r²SCAN+rVV10 gives C10H17NO5S (P-1) an average Bader volume of C of 7.8 Å³, an average Bader volume of H of 6.2 Å³, an average Bader volume of O of 16.5 Å³, an average Bader volume of N of 12.4 Å³ and an average Bader volume of S of 4.2 Å³.
r²SCAN+rVV10 gives C4H6FKN2O6S (P-1) an average Bader volume of K of 19.4 Å³, an average Bader volume of C of 5.4 Å³, an average Bader volume of O of 17.3 Å³, an average Bader volume of N of 12.5 Å³, an average Bader volume of H of 3.3 Å³ and an average Bader volume of S of 5.1 Å³.
r²SCAN predicts that Li3PuS6Ti2 (C2/m) has an average Bader volume of Li of 3.7 Å³, an average Bader volume of Pu of 19.1 Å³, an average Bader volume of Ti of 9.9 Å³ and an average Bader volume of S of 27.6 Å³.
r²SCAN gives CrFe2Ni (I-4m2) an average Bader volume of Cr of 10.6 Å³, an average Bader volume of Fe of 11.8 Å³ and an average Bader volume of Ni of 12.7 Å³.
r²SCAN+rVV10 gives Bi3Ca3Rh (C2/m) an average Bader volume of Ca of 15.4 Å³, an average Bader volume of Rh of 26.9 Å³ and an average Bader volume of Bi of 40.9 Å³.
r²SCAN gives La2Pd3Si3 (Pmmn) an average Bader volume of La of 21.4 Å³, an average Bader volume of Pd of 20.7 Å³ and an average Bader volume of Si of 17.8 Å³.
r²SCAN predicts that Ca2Ni3Zn (P6_3/mmc) has an average Bader volume of Ca of 13.0 Å³, an average Bader volume of Ni of 17.7 Å³ and an average Bader volume of Zn of 16.7 Å³.
r²SCAN predicts that Au4Sn4Ti3 (I-42m) has an average Bader volume of Ti of 11.7 Å³, an average Bader volume of Au of 28.5 Å³ and an average Bader volume of Sn of 24.7 Å³.
r²SCAN+rVV10 gives BrCs2I5Nb (I4mm) an average Bader volume of Cs of 39.1 Å³, an average Bader volume of Nb of 14.8 Å³, an average Bader volume of I of 47.5 Å³ and an average Bader volume of Br of 39.3 Å³.
r²SCAN+U predicts that CrTaO4 (P21/c) has an average Bader volume of Cr of 7.9 Å³, an average Bader volume of Ta of 8.9 Å³ and an average Bader volume of O of 12.2 Å³.
r²SCAN gives B2Gd2GeO8 (Pbcn) an average Bader volume of Gd of 14.1 Å³, an average Bader volume of Ge of 7.5 Å³, an average Bader volume of B of 1.2 Å³ and an average Bader volume of O of 12.7 Å³.
r²SCAN predicts that Mn6PrSn6 (Immm) has an average Bader volume of Pr of 21.1 Å³, an average Bader volume of Mn of 14.7 Å³ and an average Bader volume of Sn of 25.2 Å³.
r²SCAN+U predicts that VSb4O12 (P1) has an average Bader volume of V of 7.1 Å³, an average Bader volume of Sb of 9.1 Å³ and an average Bader volume of O of 13.4 Å³.
r²SCAN predicts that HfZr2AgN (P4/mmm) has an average Bader volume of Hf of 16.6 Å³, an average Bader volume of Zr of 15.7 Å³, an average Bader volume of Ag of 27.6 Å³ and an average Bader volume of N of 12.2 Å³.
r²SCAN+rVV10 gives As2Cs2Si (Ibam) an average Bader volume of Cs of 40.4 Å³, an average Bader volume of Si of 13.8 Å³ and an average Bader volume of As of 40.1 Å³.
r²SCAN predicts that La2Zn7Ga (P-4m2) has an average Bader volume of La of 23.0 Å³, an average Bader volume of Zn of 18.3 Å³ and an average Bader volume of Ga of 19.9 Å³.
r²SCAN+rVV10 gives La5Sb4S (Immm) an average Bader volume of La of 24.2 Å³, an average Bader volume of Sb of 43.7 Å³ and an average Bader volume of S of 33.1 Å³.
r²SCAN gives Ag8Al4Sc (I4/mmm) an average Bader volume of Sc of 13.2 Å³, an average Bader volume of Ag of 20.9 Å³ and an average Bader volume of Al of 10.8 Å³.
r²SCAN+U gives CCoNa3O7P (P2_1) an average Bader volume of Na of 8.4 Å³, an average Bader volume of Co of 9.8 Å³, an average Bader volume of C of 3.5 Å³, an average Bader volume of P of 2.8 Å³ and an average Bader volume of O of 15.5 Å³.
r²SCAN gives TlBrO4 (Pnma) an average Bader volume of Tl of 29.1 Å³, an average Bader volume of Br of 9.4 Å³ and an average Bader volume of O of 17.0 Å³.
r²SCAN+U predicts that CaCoF6Na2 (P2_1/c) has an average Bader volume of Na of 8.4 Å³, an average Bader volume of Ca of 11.4 Å³, an average Bader volume of Co of 9.2 Å³ and an average Bader volume of F of 15.3 Å³.
r²SCAN gives Pd4PtTa2 (C2/m) an average Bader volume of Ta of 13.0 Å³, an average Bader volume of Pd of 16.1 Å³ and an average Bader volume of Pt of 18.1 Å³.
r²SCAN predicts that ordered W0.5Mo0.5O3 (Amm2) has an average Bader volume of W of 9.1 Å³, an average Bader volume of Mo of 8.9 Å³ and an average Bader volume of O of 15.1 Å³.
r²SCAN gives Au2Mg2SrZn2 (R-3m) an average Bader volume of Sr of 20.8 Å³, an average Bader volume of Mg of 6.8 Å³, an average Bader volume of Au of 37.0 Å³ and an average Bader volume of Zn of 21.3 Å³.